crystal  space group  theory  remark  result
Sc3Ru2Ni  P4/mmm  DFT-PBEsol  -  volume of the conventional unit cell (Z = 1) 93.99 Å³
Fr2HfCl6  P-3m1  SG4  -  volume of the conventional unit cell 293.1 Å³; number of atoms in the cell 9
ZrTi3O8  C222  DFT-PBEsol  -  volume of the conventional unit cell 289.5 Å³; number of formula units Z 2
Hg2Zn3Se2Te3  R3m  PET-OMAD-S (machine-learned potential)  -  volume of the conventional unit cell (hexagonal axes) 847.1 Å³; number of formula units Z 3
Pt3Pd4  R3  PET-OMat-S (machine-learned potential)  -  volume of the conventional unit cell (hexagonal axes) 322.7 Å³; number of formula units Z 3
Au2CuSn  P-6m2  PET-OMat-S (machine-learned potential)  doubtful: it relaxed to a cell whose proportions differ from the given one's by over 8%  volume of the conventional unit cell 82.23 Å³; number of atoms in the cell 4
GeSc2Se2Te2  I-4m2  DFT (LDA)  -  volume of the conventional unit cell 344.2 Å³; number of atoms in the cell 14
Ca3AlSb3  Pnma  r²SCAN+rVV10  -  volume of the conventional unit cell 1690 Å³; number of formula units Z 8
MgHg4STe4  Imm2  r²SCANh  -  volume of the conventional unit cell 649.4 Å³; number of formula units Z 2
Ga6N2P3As  P3m1  MACE-MPA-0 (machine-learned potential)  -  volume of the conventional unit cell (Z = 1) 217.0 Å³
La6ZnCd3  Amm2  r²SCAN+SOC  -  volume of the conventional unit cell 616.5 Å³; number of formula units Z 2
Cr2Nb13O15  C2/m  DFT-r2SCAN  -  volume of the conventional unit cell 731.4 Å³; number of formula units Z 2